DFT results

Within r2SCAN meta-GGA, tetragonal YNbAl [P4/nmm, tetragonal] is found to have a mean atoms-in-molecules (AIM) charge on Y of 1.51 e, a mean atoms-in-molecules (AIM) charge on Nb of -0.11 e and a mean atoms-in-molecules (AIM) charge on Al of -1.40 e.

Within r²SCAN+rVV10, orthorhombic LiIn<sub>2</sub>Br<sub>3</sub> [Pnma, orthorhombic] is found to have a mean atoms-in-molecules (AIM) charge on Li of 0.89 e, a mean atoms-in-molecules (AIM) charge on In of 0.73 e and a mean atoms-in-molecules (AIM) charge on Br of -0.78 e.